DFT results

When Gd7Mo7O30 in #148 is calculated with r2SCAN+U, the ΔHf is -2.77 eV/atom.